Sc2Pt2Ga3Sn in Cm by r²SCAN => reflectance (450 nm) 50 %, reflectance (550 nm) 53 %, reflectance (633 nm) 55 %, reflectance (650 nm) 55 %
La3Ga4Ge4 in P2/m by r²SCAN => reflectance (450 nm) 51 %, reflectance (550 nm) 50 %, reflectance (633 nm) 49 %, reflectance (650 nm) 49 %